Computed values

| crystal | space group | functional | result |
|---|---|---|---|
| ZnInGaHfN4 | Pm | HISS+SOC | unit cell volume (Z = 1) 106.1 Å³ |
| Au3Ni | I4/mmm | PET-OMat-S (machine-learned potential) | unit cell volume 129.3 Å³; number of atoms in the cell 8 |
| Pb2TeSe | P4/mmm | PET-MAD-S 1.6 (machine-learned potential) | unit cell volume (4 atoms) 130.0 Å³; volume per atom 32.51 Å³ |
| Mg3BeP2O | P4/mmm | HSE06 | unit cell volume (7 atoms) 119.5 Å³ |
| MgK2I4 | I4/mmm | optB88-vdW | unit cell volume (14 atoms) 566.7 Å³; volume per atom 40.48 Å³ |
| PtCr2WC | P4/mmm | HISS | unit cell volume 64.60 Å³; number of formula units Z 1 |
| GaMn3H | P4mm | r²SCAN | unit cell volume 56.15 Å³; number of atoms in the cell 5; volume per atom 11.23 Å³ |
| Al2TeSe | P-6m2 | r2SCAN+D4 | unit cell volume (8 atoms) 226.7 Å³ |
| TiPbAg3LiO6 | C2 | r²SCAN | unit cell volume 324.2 Å³; number of formula units Z 2 |
| SnPt2La | P63/mmc | PBE | unit cell volume 179.4 Å³; number of formula units Z 2 |
| villiaumite (sodium fluoride) | - | MS2 | unit cell volume 97.52 Å³; number of atoms in the cell 8; volume per atom 12.19 Å³ |
| Sn2ScBa3O9 | P-3m1 | PBEsol | unit cell volume (Z = 1) 212.6 Å³ |
| FeLi2CsF6 | Immm | r2SCAN+U | unit cell volume 290.2 Å³; number of formula units Z 2 |
| CoLiK2H6 | P-3m1 | r2SCAN+rVV10 | unit cell volume (10 atoms) 123.4 Å³ |
| rock-salt lanthanum phosphide | - | SCAN | unit cell volume (8 atoms) 223.1 Å³ |
| ZnCdBe2Te4 | P3m1 | r2SCAN+D3(BJ) | unit cell volume 211.7 Å³; number of atoms in the cell 8 |
| face-centered cubic platinum | - | MEAM (force field) | unit cell volume (4 atoms) 60.12 Å³; volume per atom 15.03 Å³ |
| Pt2ZrSc3 | P4/mmm | PBEsol | unit cell volume (6 atoms) 113.7 Å³ |
| AlAgAu2 | Immm | PBEsol | unit cell volume 130.9 Å³; number of atoms in the cell 8 |
| Li2BeCl4 | P-3m1 | r2SCAN0 | unit cell volume (Z = 2) 261.5 Å³ |
| Ga4TeS3H4 | P1 | HSE06+D3(BJ) | unit cell volume 232.8 Å³; number of formula units Z 1 |
| Zn2AuTa | Cmmm | HSE06 | unit cell volume 127.7 Å³; number of formula units Z 2; volume per atom 15.96 Å³ |
| Cu2BrI | P3m1 | GFN1-xTB (tight binding) | unit cell volume 109.1 Å³; number of formula units Z 1 |
| Li3SCl | Pmc21 | r²SCAN | unit cell volume (10 atoms) 172.6 Å³ |